Y2Mn2FeCoGe4 [C222] by PBEsol → lowest optical phonon at the zone centre (negative if imaginary) 71.84 cm⁻¹
Ta$_2$CoAl$_3$ [R-3m] by PBEsol → lowest optical phonon at the zone centre (negative if imaginary) 106.3 cm⁻¹, resistivity from phonons at 300 K (in the basal plane) 39.69 μΩ cm, resistivity from phonons at 300 K (along c) 32.34 μΩ cm, electron-phonon coupling constant λ 0.379, electrons' mean free path at 300 K 3.784 nm
KNaTl$_2$I$_4$ [P2/m] by PBEsol → lowest optical phonon at the zone centre (negative if imaginary) 20.54 cm⁻¹, mean electronic relative permittivity 4.388, long-wavelength refractive index (mean over directions) 2.095
NiSn4 [I4/mmm], +2.4% biaxial strain in the (001) plane, other dimensions held by HSE06 → lowest optical phonon at the zone centre (negative if imaginary) 11.01 cm⁻¹
NbRhGe [F-43m] by LDA → lowest optical phonon at the zone centre (negative if imaginary) 205.8 cm⁻¹
GeSnS$_3$Te [P3m1], -0.5% biaxial strain in the (0001) plane by rVV10 → lowest optical phonon at the zone centre (negative if imaginary) 24.07 cm⁻¹
Al3P2As [Imm2], -1.6% biaxial strain in the (001) plane by PBEsol → lowest optical phonon at the zone centre (negative if imaginary) 101.4 cm⁻¹, mean lattice thermal conductivity at 300 K 40.65 W/(m K), mean lattice thermal conductivity at 300 K with a single isotope of each element 40.65 W/(m K)
gallium germanium telluride [C2/m], +2.25% uniaxial strain along [100], other dimensions held by rVV10 (remark: doubtful: it relaxed to a cell whose proportions differ from the given one's by over 8%) → lowest optical phonon at the zone centre (negative if imaginary) 37.23 cm⁻¹